Calculated properties

| Crystal | Symmetry | Method | Result |
|---|---|---|---|
| SrPd2AsH | No. 63 | r2SCAN meta-GGA | Bader volume averaged over Sr sites 18.0 Å³; Bader volume averaged over Pd sites 19.8 Å³; Bader volume averaged over As sites 19.1 Å³; Bader volume averaged over H sites 6.6 Å³ |
| Rb2ZrAs2 | No. 72 | r2SCAN+rVV10 | Bader volume averaged over Rb sites 32.2 Å³; Bader volume averaged over Zr sites 17.0 Å³; Bader volume averaged over As sites 50.0 Å³ |
| Mg3CrN4 | No. 31 | r2SCAN meta-GGA | Bader volume averaged over Mg sites 5.3 Å³; Bader volume averaged over Cr sites 7.5 Å³; Bader volume averaged over N sites 18.1 Å³ |
| AlTc3O12 | No. 161 | r2SCAN meta-GGA | Bader volume averaged over Al sites 3.2 Å³; Bader volume averaged over Tc sites 11.2 Å³; Bader volume averaged over O sites 17.4 Å³ |